Task: estimate the GGA-PBEsol result for As in dilute solid solution in Ta3AlC2 MAX phase.
Answer: solution energy of As on the Al site 0.40 eV, solution energy of As on the Al site at saturation 1.06 eV and As_Al defect relaxation volume ΔV_rel -1.6 Å3